Computed values

* hexagonal NiIn6Bi2 (space group P-62m, No. 189): GGA-PBEsol (remark: without LO-TO splitting) highest-frequency Γ mode without LO–TO splitting 156 cm^-1
* tetragonal ordered CdS0.75Se0.25 (space group I4/mmm, No. 139), -1% axial strain in the [100] direction: r²SCAN (remark: without LO-TO splitting) highest-frequency Γ mode without LO–TO splitting 247 cm^-1